Formula & Symmetry & Method & Result \\
\hline
Sr2CaReO6 & P21/c & r²SCAN & quadrupole coupling size (Ca) 0.906 MHz; highest NQR line (Ca) 0.187 MHz; field gradient Vzz (Re) 18.9 ×10²¹ V/m²; field gradient's asymmetry (Re) 0.58; quadrupole coupling size (Re) 888 MHz; highest NQR line (Re) 252 MHz \\
rhombohedral nickel manganese fluoride (NiMnF$_6$) & R-3 & r2SCAN+U & quadrupole coupling size (Mn) 2.84 MHz; highest NQR line (Mn) 0.853 MHz; field gradient Vzz (F) 16.3 ×10²¹ V/m²; field gradient's asymmetry (F) 0.22 \\
tetragonal I1 O3 Sc1 Sr2 & P4/nmm & r2SCAN+rVV10 & quadrupole coupling size (I) 97.6 MHz; highest NQR line (I) 29.3 MHz \\
orthorhombic Mg2 S2 Se1 Zn1 & Cmc2$_1$ & r²SCAN & quadrupole coupling size (Zn) 2.59 MHz; highest NQR line (Zn) 0.691 MHz; field gradient Vzz (Se) -7.67 ×10²¹ V/m²; field gradient's asymmetry (Se) 0.90; field gradient Vzz (S) 3.34 ×10²¹ V/m²; field gradient's asymmetry (S) 0.08 \\
HfIrPd2 & P4/mmm & r²SCAN & quadrupole coupling size (Pd) 87.2 MHz; highest NQR line (Pd) 26.1 MHz \\
tetragonal intermetallic Ca$_2$Ag$_3$ZnGa$_4$ & P-4m2 & r²SCAN & quadrupole coupling size (Zn) 2.62 MHz; highest NQR line (Zn) 0.787 MHz \\
rhombohedral calcium bismuth oxide (CaBiO$_3$) & R-3 & r²SCAN & quadrupole coupling size (Bi) 59.1 MHz; highest NQR line (Bi) 9.85 MHz; field gradient Vzz (O) 9.23 ×10²¹ V/m²; field gradient's asymmetry (O) 0.36; quadrupole coupling size (O) 5.72 MHz; highest NQR line (O) 1.67 MHz \\
tetragonal intermetallic BaAu$_2$GaAl & P4/nmm & r²SCAN & quadrupole coupling size (Ga) 9.11 MHz; highest NQR line (Ga) 4.56 MHz; field gradient Vzz (Al) -0.58 ×10²¹ V/m²; field gradient's asymmetry (Al) 0.00; quadrupole coupling size (Al) 2.05 MHz; highest NQR line (Al) 0.615 MHz \\